DFT results

Cs<sub>2</sub>U<sub>2</sub>S<sub>5</sub> (Cmce) / r2SCAN+rVV10 / net magnetization: 0.00 μB/atom
KCrH<sub>4</sub> (P-1) / r2SCAN / net magnetization: 0.00 μB/atom
InGaO<sub>3</sub> (Pna2<sub>1</sub>) / HSE06 / net magnetization: 0.00 μB/atom
CuNi(CN)4 (Cmcm) / r2SCAN+rVV10 / net magnetization: 0.00 μB/atom